DFT results

[PBEsol] Zr2Ni2AlSb (I-42d): cell volume per atom = 17.8 Å3/atom
[r2SCAN+rVV10] BiAgBaSe₃ (P2₁/m, no. 11), evaluated at temperature T = 300 K: a-axis κph within one 100 nm crystallite = 0.53 W/(m K), lattice contribution to the thermal conductivity along b within one grain of size 100 nm = 0.99 W/(m K), lattice thermal conductivity κL of an individual 100 nm crystallite along the c axis = 0.57 W/(m K)
[r2SCAN] V₂CS (P6₃/mmc, no. 194) (remark: metallic, and in good metals electrons carry most of the heat): K/G = 1.54, longitudinal elastic wave velocity (vl) = 7.61 km/s, sound velocity vT (shear mode) = 4.49 km/s, average sound velocity = 4.98 km/s, TD = 661 K, minimum lattice thermal conductivity = 1.8 W/(m K)
[r2SCAN] SrGa₂P₄O₁₄ (P1̄, no. 2), evaluated at temperature T = 600 K: cubic-to-harmonic force ratio in percent at classical thermal displacements = 18, percentage contribution of four-phonon processes to the scattering of heat-carrying phonons = 20, percentage contribution of tunneling to thermal conductivity = 33
[r2SCAN+U] chromium(II,III) oxide (Cr₃O₄) (I4₁/amd, no. 141): hole effective mass mh* in the (001) plane = 2.5 m_0, hole effective mass along the c axis = 4.7 m_0
[PBEsol] Rh₆Os₃Nb₂Ta (C2/m, no. 12): density of states within about 0.4 eV of the Fermi energy = 0.693 states/eV per atom, shear modulus (VRH average) = 173.4 GPa, VRH Young's modulus = 438.2 GPa, highest Γ-point phonon frequency of the simulation cell = 239.3 cm^-1, energy of mixing ΔE_mix (reference states: TaOsRh₂ and NbOsRh₂, both in space group P4/mmm) = -0.066 meV atom⁻¹, Poisson's ratio (Hill) = 0.264
[r2SCAN] SnSiO₄ (P321, no. 150): cell volume per atom = 19.3 Å3/atom
[r2SCAN] In₅Ti₂Zr (I4/mmm, no. 139): enthalpy of formation = -0.30 eV/atom
[optB88-vdW] Na2LaBiTeS3 (Pm) (remark: doubtful): direction-averaged hole mass mh (harmonic mean) = 0.774 m_0
[r2SCAN with spin–orbit coupling] Ca5Mn8O13 (R3m): MAE density = -1.11 MJ/m³, magnetocrystalline anisotropy (MCA) = -0.27 meV per magnetic atom
[r2SCAN] Ti4GaC3 (P63/mmc): shear modulus of elasticity = 149 GPa, E = 353 GPa
[PBEsol] Pt₃Co₄Ti (I4/mmm, no. 139), under 9 GPa pressure: spin polarisation near the Fermi level = -50.73 %